DFT results

| Formula | Space group | Theory | Result |
|---|---|---|---|
| Ga2SbAs3 | P3m1 | r2SCAN+rVV10 | unit-cell volume 423.4 Å³; number of formula units Z 3 |
| AsCuHg | P6_3mc | DFT-PBEsol | unit-cell volume (Z = 2) 126.5 Å³; volume per atom 21.09 Å³ |
| SnPt4S7Se3 | P3m1 | r2SCAN+D3(BJ) | unit-cell volume 301.5 Å³; number of formula units Z 1; volume per atom 20.10 Å³ |
| BiMnTaO6 | P312 | DFT-r2SCAN | unit-cell volume 113.2 Å³; number of atoms in the cell 9 |
| HfNbZr6 | Amm2 | DFT-r2SCAN | unit-cell volume (16 atoms) 359.8 Å³ |
| MgBeSc2O5 | Pbam | DFT-r2SCAN | unit-cell volume (Z = 4) 383.4 Å³; volume per atom 10.65 Å³ |
| crednerite (CuMnO2) | - | DFT-PBEsol | unit-cell volume 90.25 Å³; number of formula units Z 2; volume per atom 11.28 Å³ |
| Ba2O6SnTa | Fm-3m | DFT-PBE | unit-cell volume (Z = 4) 622.8 Å³ |